First-principles data

compound; symmetry; case; theory; remark; result
Pt3ScY2Si4; P-4m2, tetragonal; -; DFT (r2SCAN); -; "elastic constant (C11) 199 GPa; elastic constant (C12) 96.2 GPa; elastic constant (C13) 118 GPa; elastic constant (C33) 206 GPa; elastic constant (C44) 60.5 GPa; elastic constant (C66) 51.9 GPa"
YLaCu; Cmcm; -; HSE12; -; lowest optical phonon at the zone centre (negative if imaginary) 54.55 cm⁻¹
ordered Cd0.75Zn0.25O; Pmn2_1, orthorhombic; -; DFT (r2SCAN); -; "rms displacement along one axis at 298 K (Cd) 0.111 Å; rms displacement along one axis at 298 K (Zn) 0.099 Å; rms displacement along one axis at 298 K (O) 0.106 Å"
β-Si3N4; P6_3/m, hexagonal; nearest-neighbor O_N–P_Si pair; hybrid DFT (HSE06); "some electrons of O_N–P_Si(-4) may be the host's own; O_N–P_Si(-4) may not be converged"; "metastable transition level above valence band (-3/-4) 4.87 eV; metastable transition level below conduction band (-3/-4) 0.91 eV"
BeSrPH; P3m1, trigonal; -; RPA@r²SCAN; -; formation energy -0.9 eV per atom
2H-WS2; -; shear strain of +3.6% between the [0001] and [11-20] directions; PBEsol on HSE06 bands + SOC; -; "electron mobility at 300 K (mean over directions) 214.0 cm²/(V s); hole mobility at 300 K (mean over directions) 875.1 cm²/(V s)"
Rh3Ti2(001) slab; I4/mmm, tetragonal; film thickness 14.9 Å; HSE12; doubtful: it includes the strain energy of another functional's geometry; surface energy 1.7 J/m²
PdNa2C2; P-3m1, trigonal; -; DFT (r2SCAN); -; bulk modulus 50 GPa